Simulation summary

Pd₂CeCaAs₂ (space group No. 51), -1.6% uniaxial deformation along [001] by GGA-PBEsol → maximum first-shell Pd–neighbour separation r_max 2.486 Å, average transverse strain 0.674 %